Calculated properties

1. Ba3LaSb2O9 (P-3m1): r2SCAN Ba 5p electron count per atom (filled states) 5.9, Ba 5p-band center vs. EF (occupied states) -14.10 eV, La 5d electron count per atom (filled states) 1.3, La 5d-band center vs. EF (occupied states) -5.35 eV, La 4f electron count per atom (filled states) 0.3, La 4f-band center vs. EF (occupied states) -4.43 eV
2. CaMgPt2P2 (Pmc2_1): r2SCAN Pt 5d electron count per atom (filled states) 9.0, Pt 5d-band center vs. EF (occupied states) -4.19 eV, P 3p electron count per atom (filled states) 4.2, P 3p-band center vs. EF (occupied states) -4.07 eV
3. BaLaPt2 (R-3m): r2SCAN Ba 5p electron count per atom (filled states) 6.0, Ba 5p-band center vs. EF (occupied states) -13.61 eV, La 5d electron count per atom (filled states) 2.0, La 5d-band center vs. EF (occupied states) -3.03 eV, La 4f electron count per atom (filled states) 0.2, La 4f-band center vs. EF (occupied states) -2.58 eV
4. Ba2SrS3 (Immm): r2SCAN+rVV10 Ba 5p electron count per atom (filled states) 6.0, Ba 5p-band center vs. VBM (occupied states) -11.48 eV, S 3p electron count per atom (filled states) 5.5, S 3p-band center vs. VBM (occupied states) -0.85 eV
5. Hf2ZrIr2In3 (Amm2): r2SCAN In 5s electron count per atom (filled states) 1.0, In 5s-band center vs. EF (occupied states) -6.34 eV, In 5p electron count per atom (filled states) 2.3, In 5p-band center vs. EF (occupied states) -3.27 eV
6. La3Sc7Ir4 (C2/m): r2SCAN Ir 5d electron count per atom (filled states) 8.1, Ir 5d-band center vs. EF (occupied states) -2.72 eV
7. KNa2Bi (Fm-3m): r2SCAN+rVV10 K 3p electron count per atom (filled states) 6.0, K 3p-band center vs. VBM (occupied states) -15.20 eV, Bi 6s electron count per atom (filled states) 1.8, Bi 6s-band center vs. VBM (occupied states) -9.59 eV, Bi 6p electron count per atom (filled states) 4.7, Bi 6p-band center vs. VBM (occupied states) -1.03 eV
8. TiV3Zn2C2 (P3m1): r2SCAN C 2p electron count per atom (filled states) 3.3, C 2p-band center vs. EF (occupied states) -4.27 eV
9. Ba2Rh3AgBi4 (P-4m2): r2SCAN+rVV10 Ba 5p electron count per atom (filled states) 6.0, Ba 5p-band center vs. EF (occupied states) -13.57 eV, Rh 4d electron count per atom (filled states) 8.6, Rh 4d-band center vs. EF (occupied states) -1.94 eV, Ag 4d electron count per atom (filled states) 9.8, Ag 4d-band center vs. EF (occupied states) -5.19 eV
10. C20H20CoN6O10 (P-1): r2SCAN+rVV10 Co 3d electron count per atom (filled states) 7.2, Co 3d-band center vs. VBM (occupied states) -1.81 eV, C 2p electron count per atom (filled states) 2.6, C 2p-band center vs. VBM (occupied states) -6.11 eV, O 2p electron count per atom (filled states) 4.6, O 2p-band center vs. VBM (occupied states) -4.91 eV
11. ZnSnAsP (I2_12_12_1): r2SCAN Zn 3d electron count per atom (filled states) 10, Zn 3d-band center vs. VBM (occupied states) -6.96 eV, Sn 5s electron count per atom (filled states) 1.3, Sn 5s-band center vs. VBM (occupied states) -8.25 eV, Sn 5p electron count per atom (filled states) 2.2, As 4s electron count per atom (filled states) 1.7
12. Cu5Zn4Te3O18 (C2/c): r2SCAN+U Te 5p electron count per atom (filled states) 1.2, Te 5p-band center vs. VBM (occupied states) -6.04 eV, O 2p electron count per atom (filled states) 5.2, O 2p-band center vs. VBM (occupied states) -3.26 eV
13. K2NaInI6 (R3): r2SCAN+rVV10 K 3p electron count per atom (filled states) 6.0, K 3p-band center vs. VBM (occupied states) -12.66 eV, In 5s electron count per atom (filled states) 1.0, In 5s-band center vs. VBM (occupied states) -5.32 eV, In 5p electron count per atom (filled states) 1.7, I 5p electron count per atom (filled states) 5.5
14. MnZnAl2 (I-4m2): r2SCAN Mn 3d electron count per atom (filled states) 5.9, Mn 3d-band center vs. EF (occupied states) -2.52 eV, Zn 3d electron count per atom (filled states) 9.9, Zn 3d-band center vs. EF (occupied states) -7.88 eV, Al 3p electron count per atom (filled states) 2.7, Al 3p-band center vs. EF (occupied states) -4.15 eV
15. La2ZnMnO6 (C2/m): r2SCAN+U Mn 3d electron count per atom (filled states) 4.8, Mn 3d-band center vs. VBM (occupied states) -3.62 eV, O 2p electron count per atom (filled states) 4.9, O 2p-band center vs. VBM (occupied states) -2.25 eV
16. Cs3W2OCl10 (I4/mmm): r2SCAN+U+rVV10 Cl 3p electron count per atom (filled states) 5.5, Cl 3p-band center vs. VBM (occupied states) -2.57 eV
17. Sn(CH3)2(SCN)2 (Pmmn): r2SCAN+rVV10 N 2p electron count per atom (filled states) 3.8, N 2p-band center vs. VBM (occupied states) -3.57 eV, H 1s electron count per atom (filled states) 0.7, H 1s-band center vs. VBM (occupied states) -5.04 eV, S 3p electron count per atom (filled states) 4.2, S 3p-band center vs. VBM (occupied states) -1.70 eV
18. NaCaRuCl6 (P-31c): r2SCAN+rVV10 Ru 4d electron count per atom (filled states) 6.5, Ru 4d-band center vs. VBM (occupied states) -2.29 eV, Cl 3p electron count per atom (filled states) 5.5, Cl 3p-band center vs. VBM (occupied states) -3.21 eV
19. BaMg2PtAl (P4/mmm): r2SCAN Ba 5p electron count per atom (filled states) 6.0, Ba 5p-band center vs. EF (occupied states) -14.30 eV, Pt 5d electron count per atom (filled states) 9.3, Pt 5d-band center vs. EF (occupied states) -4.11 eV, Al 3p electron count per atom (filled states) 2.9, Al 3p-band center vs. EF (occupied states) -2.50 eV
20. Mg2HfSn (P4/mmm): r2SCAN Hf 5d electron count per atom (filled states) 3.7, Hf 5d-band center vs. EF (occupied states) -1.97 eV, Sn 5s electron count per atom (filled states) 1.5, Sn 5s-band center vs. EF (occupied states) -8.33 eV, Sn 5p electron count per atom (filled states) 3.6, Sn 5p-band center vs. EF (occupied states) -3.38 eV
21. SrMoO3 (strontium molybdenum trioxide) (Ibam): r2SCAN+U Mo 4d electron count per atom (filled states) 3.8, O 2p electron count per atom (filled states) 5.1
22. CeBr3 (cerium tribromide) (P6_3/m): r2SCAN+U Ce 5d electron count per atom (filled states) 1.6, Ce 4f electron count per atom (filled states) 1.2, Ce 4f-band center vs. VBM (occupied states) -0.17 eV, Br 4p electron count per atom (filled states) 5.3, Br 4p-band center vs. VBM (occupied states) -2.15 eV
23. Ba3InSb2O9 (P-3m1): r2SCAN Sb 5s electron count per atom (filled states) 0.9, Sb 5s-band center vs. EF (occupied states) -9.30 eV, Sb 5p electron count per atom (filled states) 1.1, Sb 5p-band center vs. EF (occupied states) -7.16 eV, O 2p electron count per atom (filled states) 5.1, O 2p-band center vs. EF (occupied states) -4.72 eV
24. Sr2Ga2Sn3 (Cmcm): r2SCAN Ga 4s electron count per atom (filled states) 1.4, Ga 4s-band center vs. EF (occupied states) -5.67 eV, Ga 4p electron count per atom (filled states) 2.0, Ga 4p-band center vs. EF (occupied states) -3.44 eV, Sn 5s electron count per atom (filled states) 1.5, Sn 5s-band center vs. EF (occupied states) -7.27 eV
25. FrKI2 (R-3m): r2SCAN+rVV10 K 3p electron count per atom (filled states) 6.0, K 3p-band center vs. VBM (occupied states) -12.25 eV, I 5p electron count per atom (filled states) 5.7, I 5p-band center vs. VBM (occupied states) -0.46 eV
26. ordered ScMg0.5Zn1.5 (P4/mmm): r2SCAN Sc 3d electron count per atom (filled states) 2.2, Sc 3d-band center vs. EF (occupied states) -1.67 eV, Zn 3d electron count per atom (filled states) 10, Zn 3d-band center vs. EF (occupied states) -7.44 eV
27. C6H13CdNO9 (P2_1): r2SCAN+rVV10 N 2p electron count per atom (filled states) 4.2, N 2p-band center vs. VBM (occupied states) -6.99 eV, H 1s electron count per atom (filled states) 0.5, H 1s-band center vs. VBM (occupied states) -6.10 eV, Cd 4d electron count per atom (filled states) 10, Cd 4d-band center vs. VBM (occupied states) -5.77 eV
28. CaYAg2Ga4 (Amm2): r2SCAN Y 4d electron count per atom (filled states) 2.1, Y 4d-band center vs. EF (occupied states) -2.48 eV, Ag 4d electron count per atom (filled states) 9.7, Ag 4d-band center vs. EF (occupied states) -5.50 eV, Ga 4s electron count per atom (filled states) 1.2, Ga 4s-band center vs. EF (occupied states) -6.66 eV
29. Ti2Ir3Sn2 (R3m): r2SCAN Ti 3d electron count per atom (filled states) 2.8, Ti 3d-band center vs. EF (occupied states) -2.97 eV, Ir 5d electron count per atom (filled states) 8.1, Ir 5d-band center vs. EF (occupied states) -3.85 eV, Sn 5s electron count per atom (filled states) 1.4, Sn 5s-band center vs. EF (occupied states) -9.23 eV
30. DyNi2Ge2 (I4/mmm): r2SCAN Ge 4p electron count per atom (filled states) 3.1, Ge 4p-band center vs. EF (occupied states) -3.64 eV
31. Hf6ZnBi2 (P-62m): r2SCAN Hf 5d electron count per atom (filled states) 3.2, Hf 5d-band center vs. EF (occupied states) -1.76 eV, Zn 3d electron count per atom (filled states) 9.9, Zn 3d-band center vs. EF (occupied states) -7.40 eV, Bi 6s electron count per atom (filled states) 1.5, Bi 6s-band center vs. EF (occupied states) -12.10 eV
32. BiSnBS4 (P2_1): r2SCAN+rVV10 Bi 6s electron count per atom (filled states) 1.9, Bi 6s-band center vs. VBM (occupied states) -10.33 eV, Bi 6p electron count per atom (filled states) 2.2, Sn 5s electron count per atom (filled states) 1.9, Sn 5s-band center vs. VBM (occupied states) -5.13 eV, Sn 5p electron count per atom (filled states) 1.7